Calculated properties

We ran r2SCAN+U on monoclinic Br<sub>6</sub>CeKTl<sub>2</sub> (P2<sub>1</sub>/c) and found that its formation energy relative to the convex hull is 22 meV/atom and its density is 4.73 g/cm^3.
When triclinic Cl<sub>8</sub>PuSrTl<sub>2</sub> (P-1) is calculated with r2SCAN+U, the formation energy relative to the convex hull is 68 meV/atom and the density is 4.09 g/cm^3.